Simulation summary

formula; space group; method; result
hexagonal platinum silicide; P6₃mc, No. 186; LDA; cell volume V (Z = 2) 73.96 Å³
tetragonal Pd-Pt-Ni-Sn compound PdPtNi₂Sn₄; P4mm, No. 99; r2SCAN; "volume of the unit cell 144.5 Å³; number of atoms in the cell 8"
monoclinic titanium platinum zinc antimonide Ti₃Pt₃ZnSb₂; Cc, No. 9; r2SCAN; "unit cell volume (Z = 4) 688.3 Å³; volume per atom 19.12 Å³"
orthorhombic ordered Ge₀.₅Si₀.₅O₂; Cmmm, No. 65; PET-OMat-S+D3(BJ) (machine-learned potential); "cell volume 104.6 Å³; number of atoms in the cell 12; volume per atom 8.714 Å³"
monoclinic GeSi₃O₈; C2, No. 5; r2SCAN; "unit cell volume 344.9 Å³; number of formula units Z 2"
orthorhombic zirconium ruthenium iridium silicide Zr₂Ru₃IrSi₃; Amm2, No. 38; r2SCAN; "unit cell volume (Z = 2) 269.3 Å³; volume per atom 14.96 Å³"
Sc3AuAl2; P4/mmm; PBEsol; "unit-cell volume 113.3 Å³; number of formula units Z 1; volume per atom 18.88 Å³"
orthorhombic W₂VGeSi₅; Fmm2, No. 42; PET-MAD-S 1.6 (machine-learned potential); "conventional cell volume (Z = 4) 480.5 Å³; volume per atom 13.35 Å³"
ScOCl; P4/nmm; r2SCAN; "volume of the unit cell 100.1 Å³; number of atoms in the cell 6; volume per atom 16.69 Å³"
tetragonal vanadium molybdenum hydride V₂Mo₃H; I-4m2, No. 119; r2SCAN; volume of the unit cell (Z = 2) 152.4 Å³
hexagonal W₇VTiCsSi₁₈N₃₆; P-6m2, No. 187; r2SCAN; "unit cell volume 849.3 Å³; number of formula units Z 1"
monoclinic La-Au-Al-Ga compound La₃Au₃Al₄Ga₂; Cm, No. 8; r2SCAN; conventional cell volume (Z = 2) 540.5 Å³